With r2SCAN+rVV10, we obtain for Zn2(TeO3)Cl2 [Pccn] an exfoliation energy of 20.0 meV/Å², an exfoliation energy of 49 meV/atom, a layer ionisation energy of 7.46 eV and a layer electron affinity of 3.46 eV.